First-principles data

hexagonal GaCoMoC in P-6m2, hexagonal; r²SCAN; volume of the conventional unit cell 94.31 Å³; number of atoms in the cell 8
CaNi4Al8 in I4/mmm; r²SCAN; unit cell volume (26 atoms) 370.0 Å³
monoclinic U3Fr2S6 in C2/m, monoclinic; r2SCAN+rVV10; unit cell volume 730.2 Å³; number of formula units Z 2
tetragonal Zn2SeTe in P-4m2, tetragonal; r2SCAN+D4; volume of the conventional unit cell 101.2 Å³; number of formula units Z 1
Sr3ZrMoO7 in I4mm; GGA-PBE; unit cell volume (Z = 2) 349.4 Å³
trigonal Bi2PbMg2 in P-3m1, trigonal; r2SCAN+rVV10; cell volume V 153.7 Å³; number of formula units Z 1
monoclinic P2Se in Cm, monoclinic; r2SCAN+rVV10; unit cell volume 299.9 Å³; number of atoms in the cell 12; volume per atom 24.99 Å³
orthorhombic OsHfB2 in Pnma, orthorhombic; r²SCAN; unit cell volume 181.8 Å³; number of atoms in the cell 16
cubic PbSiO3 in Pm-3m, cubic; SevenNet-l3i5 (machine-learned potential); cell volume V (Z = 1) 52.64 Å³
LiBeN in F-43m; r²SCAN; cell volume V (12 atoms) 81.60 Å³; volume per atom 6.800 Å³
monoclinic TcWNa2O6 in P21/c, monoclinic; r²SCAN; cell volume V (Z = 2) 225.6 Å³
hexagonal Zn4LaBa in P6/mmm, hexagonal; BLYP; unit-cell volume 159.9 Å³; number of formula units Z 1